Computed values

- zinc-blende ZnS [#216], complex of a vacancy on the S sublattice and Cl on the S site: HSE06 hybrid DFT net spin moment (charge +3) 0 μB, net spin moment (charge +1) 0 μB
- zircon-type ZrSiO$_{4}$, complex of a vacancy on the Si sublattice and F on the O site: HSE06 hybrid DFT (remark: F_O–v_Si(+1) can rearrange into a lower defect; the host may rearrange around F_O–v_Si(+1); F_O–v_Si can rearrange into a lower defect) net spin moment (charge +1) 2 μB
- hafnium zirconium oxide HfZrO$_{4}$ [#7], complex of Si on the Hf site and La on the Zr site, an ordered alloy: HSE06 hybrid DFT (remark: the host may rearrange around La_Zr–Si_Hf(+2); another spin is within 0.1 eV) net spin moment (charge +2) 3 μB
- beta-Ga$_{2}$O$_{3}$ [#12], complex of S on the O site and Li on the Ga site: HSE06 hybrid DFT (remark: Li_Ga–S_O(+4) has rearranged away from the named sites) net spin moment (charge +4) 0 μB
- monoclinic HfO$_{2}$ [#14], complex of a vacancy on the O sublattice and a vacancy on the Hf sublattice: HSE06 hybrid DFT (remark: the host may rearrange around v_Hf–v_O(+1)) net spin moment (charge +1) 1 μB
- fluorite CaF$_{2}$, interstitial H: HSE06 hybrid DFT net spin moment (charge +1) 0 μB, net spin moment (charge -1) 0 μB
- CuAu-I ordered InGaAs$_{2}$ [#115], complex of Te on the As site and Te on the As site, an ordered alloy: HSE06 hybrid DFT net spin moment (charge +2) 0 μB
- α-quartz SiO2 [P3221], N on O's site next to P on Si's site: HSE06 hybrid DFT net spin moment (charge +1) 1 μB, net spin moment (charge 0) 0 μB
- monoclinic ZrO$_{2}$ [#14], complex of N on the O site and La on the Zr site: HSE06 hybrid DFT (remark: the host may rearrange around La_Zr–N_O(+4)) net spin moment (charge +4) 0 μB
- alpha-SnO, complex of a vacancy on the Sn sublattice and In on the Sn site: HSE06 hybrid DFT net spin moment (charge -1) 0 μB, net spin moment (charge -3) 0 μB
- cubic BN, complex of Si on the B site and C on the N site: HSE06 hybrid DFT net spin moment (charge +1) 1 μB, net spin moment (charge 0) 0 μB
- zinc oxide ZnO, complex of S on the O site and Na on the Zn site: HSE06 hybrid DFT net spin moment (charge +3) 0 μB, net spin moment (charge +1) 0 μB, net spin moment (charge -1) 0 μB
- indium phosphide InP, complex of Zn on the In site and C on the P site: HSE06 hybrid DFT net spin moment (charge -1) 1 μB, net spin moment (charge -2) 0 μB
- zinc-blende SiC, complex of O on the C site and B on the Si site: HSE06 hybrid DFT net spin moment (charge +1) 0 μB
- gallium nitride GaN, complex of Si on the Ga site and Ge on the Ga site: HSE06 hybrid DFT net spin moment (charge +2) 0 μB
- gallium arsenide GaAs, complex of interstitial H and Cu on the Ga site: HSE06 hybrid DFT net spin moment (charge 0) 1 μB, net spin moment (charge -1) 0 μB
- α-Al$_{2}$O$_{3}$, complex of Si on the Al site and Hf on the Al site: HSE06 hybrid DFT net spin moment (charge +2) 0 μB, net spin moment (charge 0) 0 μB, net spin moment (charge -2) 0 μB
- bixbyite In$_{2}$O$_{3}$ [#206], interstitial O: HSE06 hybrid DFT net spin moment (charge +2) 0 μB, net spin moment (charge +1) 1 μB, net spin moment (charge 0) 0 μB, net spin moment (charge -2) 0 μB
- β-Si$_{3}$N$_{4}$, complex of a vacancy on the Si sublattice and Hf on the Si site: HSE06 hybrid DFT (remark: the host may rearrange around Hf_Si–v_Si(-2); Hf_Si–v_Si can rearrange into a lower defect) net spin moment (charge -2) 0 μB
- hafnon (HfSiO$_{4}$), complex of Ti on the Hf site and B on the Si site: HSE06 hybrid DFT (remark: the host may rearrange around B_Si–Ti_Hf(+1)) net spin moment (charge +1) 2 μB
- zinc-blende BAs, vacancy on the As sublattice: HSE06 hybrid DFT (remark: v_As(0) can rearrange into a lower defect) net spin moment (charge 0) 1 μB
- 2H-WS$_{2}$ [#194], complex of Nb on the W site and N on the S site: HSE06 hybrid DFT net spin moment (charge 0) 0 μB, net spin moment (charge -1) 1 μB, net spin moment (charge -2) 0 μB
- cadmium telluride CdTe, complex of In on the Cd site and Ag on the Cd site: HSE06 hybrid DFT net spin moment (charge 0) 0 μB
- wurtzite AlN [P63mc], Li on Al's site: HSE06 hybrid DFT net spin moment (charge 0) 2 μB, net spin moment (charge -1) 1 μB, net spin moment (charge -2) 0 μB